{"compound": "ordered Ba0.8Sr0.2SnO3", "space_group": "No. 123", "method": "r2SCAN meta-GGA", "hole eff. mass (ab plane) [m_0]": 1.9, "c-axis hole mass mh,c [m_0]": 7.4}
{"compound": "NiRhTaO6", "space_group": "No. 102", "method": "r2SCAN+U", "hole eff. mass (ab plane) [m_0]": 7.1, "c-axis hole mass mh,c [m_0]": 2.1}
{"compound": "ordered PbSe0.25S0.75", "space_group": "No. 166", "method": "r2SCAN+rVV10", "hole eff. mass (ab plane) [m_0]": 0.15, "c-axis hole mass mh,c [m_0]": 0.16}
{"compound": "Sr2CaMoN4", "space_group": "No. 31", "method": "r2SCAN meta-GGA", "hole effective mass along [010] [m_0]": 1.3, "c-axis hole mass mh,c [m_0]": 2.1, "hole effective mass along a [m_0]": 3.5}
{"compound": "Zr2OsPtSb2", "space_group": "No. 122", "method": "r2SCAN meta-GGA", "hole eff. mass (ab plane) [m_0]": 0.93, "c-axis hole mass mh,c [m_0]": 3.8}
{"compound": "C7H9AuCl2N", "space_group": "No. 12", "method": "r2SCAN+rVV10", "hole effective mass along [010] [m_0]": 0.61, "hole effective mass at 15° from the normal to the bc plane [m_0]": 10, "mh at 15° to [001] [m_0]": 19}
{"compound": "KAu(IO3)4", "space_group": "No. 1", "method": "r2SCAN meta-GGA", "mh at 4° to [001] [m_0]": 3.5, "hole effective mass at 21° from [110] [m_0]": 10, "hole effective mass at 12° from [1−10] [m_0]": 23}
{"compound": "PbYIO6", "space_group": "No. 163", "method": "r2SCAN meta-GGA", "hole eff. mass (ab plane) [m_0]": 0.79, "c-axis hole mass mh,c [m_0]": 0.60}
{"compound": "LiCuNp2O2Se2", "space_group": "No. 115", "method": "r2SCAN meta-GGA", "hole eff. mass (ab plane) [m_0]": 8.7}
{"compound": "C24H48N2O2", "space_group": "No. 2", "method": "r2SCAN+rVV10", "hole effective mass along a [m_0]": 23}
{"compound": "Tl2CeYS4", "space_group": "No. 10", "method": "r2SCAN+rVV10", "hole effective mass along [010] [m_0]": 19}
{"compound": "ZrSe2", "space_group": "No. 87", "method": "r2SCAN+rVV10", "hole eff. mass (ab plane) [m_0]": 0.61, "c-axis hole mass mh,c [m_0]": 0.43}
{"compound": "C12H10Br2", "space_group": "No. 15", "method": "r2SCAN+rVV10", "hole effective mass along a [m_0]": 3.5, "hole effective mass along [010] [m_0]": 34, "hole effective mass mh* normal to the (001) plane [m_0]": 41}
{"compound": "C34H20F4O2", "space_group": "P-1", "method": "r2SCAN+rVV10", "hole effective mass along a [m_0]": 0.74}
{"compound": "C18H18O5", "space_group": "No. 5", "method": "r2SCAN+rVV10", "hole effective mass along [010] [m_0]": 1.9, "hole effective mass along a [m_0]": 8.2}
{"compound": "CsRbGa2As2O7", "space_group": "Imm2", "method": "r2SCAN meta-GGA", "hole effective mass along [010] [m_0]": 1.1, "hole effective mass along a [m_0]": 8.6}
{"compound": "PdN2F3", "space_group": "No. 12", "method": "r2SCAN+rVV10", "hole effective mass along [010] [m_0]": 0.27}
{"compound": "CsLi2BaBr5", "space_group": "No. 123", "method": "r2SCAN+rVV10", "hole eff. mass (ab plane) [m_0]": 1.2, "c-axis hole mass mh,c [m_0]": 14}
{"compound": "HgBr", "space_group": "No. 139", "method": "r2SCAN+rVV10", "hole eff. mass (ab plane) [m_0]": 0.62, "c-axis hole mass mh,c [m_0]": 4.7}
{"compound": "ordered NaAlSe0.5S1.5", "space_group": "No. 5", "method": "r2SCAN meta-GGA", "mh* (16° from c*) [m_0]": 1.5, "hole effective mass at 16° from the a axis [m_0]": 2.3, "hole effective mass along [010] [m_0]": 3.0}
{"compound": "Li3Sm2DySe6", "space_group": "C2/m", "method": "r2SCAN meta-GGA", "hole effective mass mh* normal to the (001) plane [m_0]": 0.34, "hole effective mass along [010] [m_0]": 1.9, "hole effective mass along a [m_0]": 1.9}
{"compound": "SrTaO2N", "space_group": "Cc", "method": "r2SCAN meta-GGA", "hole effective mass along a [m_0]": 0.65, "hole effective mass along [010] [m_0]": 0.69}
{"compound": "Ag8Se2S", "space_group": "No. 8", "method": "r2SCAN meta-GGA", "hole effective mass at 8° from the a axis [m_0]": 0.26, "mh* (8° from c*) [m_0]": 2.9, "hole effective mass along [010] [m_0]": 7.0}
{"compound": "Li4PbGeO6", "space_group": "No. 5", "method": "r2SCAN meta-GGA", "mh at 8° to [001] [m_0]": 1.7, "hole effective mass along [010] [m_0]": 1.9, "hole effective mass at 8° from the normal to the bc plane [m_0]": 3.8}
{"compound": "RbCdNpTe3", "space_group": "P21/m", "method": "r2SCAN+rVV10", "hole effective mass along [010] [m_0]": 0.27, "hole effective mass at 2° from [101] [m_0]": 12}
{"compound": "RbAgPS3", "space_group": "C2/m", "method": "r2SCAN+rVV10", "hole effective mass along [010] [m_0]": 0.64, "mh* (12° from c*) [m_0]": 2.2, "hole effective mass at 12° from the a axis [m_0]": 3.0}
{"compound": "CsNaHgSe2", "space_group": "No. 67", "method": "r2SCAN+rVV10", "hole effective mass along [010] [m_0]": 0.92, "c-axis hole mass mh,c [m_0]": 1.7, "hole effective mass along a [m_0]": 12}
{"compound": "RaPb4S5", "space_group": "No. 71", "method": "r2SCAN+rVV10", "hole effective mass along [010] [m_0]": 0.25, "c-axis hole mass mh,c [m_0]": 0.38, "hole effective mass along a [m_0]": 0.43}
{"compound": "C9H7NO2", "space_group": "P21", "method": "r2SCAN+rVV10", "hole effective mass along a [m_0]": 1.4, "hole effective mass along [010] [m_0]": 18}
{"compound": "MnPaCl6", "space_group": "No. 162", "method": "r2SCAN+U+rVV10", "hole eff. mass (ab plane) [m_0]": 36, "c-axis hole mass mh,c [m_0]": 11}
{"compound": "K4CePu3O12", "space_group": "No. 2", "method": "r2SCAN meta-GGA", "hole effective mass at 2° from [110] [m_0]": 3.1, "hole effective mass at 2° from [1−10] [m_0]": 5.2, "hole effective mass mh* normal to the (001) plane [m_0]": 7.5}
{"compound": "Ra3CoO5", "space_group": "I4/mcm", "method": "r2SCAN+U", "hole eff. mass (ab plane) [m_0]": 0.86}